N12 gives RhGaBr6 [C2, No. 5] a mean electronic relative permittivity of 5.045 and a long-wavelength refractive index (mean over directions) of 2.246.
LDA gives BaGeF4 [Amm2, No. 38] a mean electronic relative permittivity of 2.646 and a long-wavelength refractive index (mean over directions) of 1.627.
PBEsol predicts that RbVOCl4 [C2, No. 5] (remark: doubtful) has a mean electronic relative permittivity of 3.563 and a long-wavelength refractive index (mean over directions) of 1.887.
PBEsol predicts that ZrPd2O6 [P-31m, No. 162] (-1% uniaxial strain along [1-100]) (remark: doubtful) has a mean electronic relative permittivity of 10.02 and a long-wavelength refractive index (mean over directions) of 3.165.